Computed values

r2SCAN run on tetragonal PtAlO4 (I41md) finished: cell volume V = 236.6 Å³, number of formula units Z = 4